When VFe6Si5 (Immm, #71) is calculated with r²SCAN, the incompressibility is 246 GPa.
We ran r²SCAN on Mn2Ga3 (P4/m, #83) and found that its incompressibility is 91 GPa.
When La2Ni2AsP (P-6m2, #187) is calculated with PBEsol, the incompressibility is 113 GPa.
We ran r²SCAN on ScIrPtGa (Pmmm, #47) and found that its incompressibility is 191 GPa.
When AuCu2Ag (P4/mmm) is calculated with PBEsol, the incompressibility is 156 GPa.
When Ba3Mg3In8 (Immm, #71) is calculated with r²SCAN, the incompressibility is 38 GPa.
We ran r²SCAN on CsGa3Th3Te3 (P-31m, #162) and found that its incompressibility is 38 GPa.
We ran r²SCAN on Fe3Si4 (C2/m, #12) and found that its incompressibility is 143 GPa.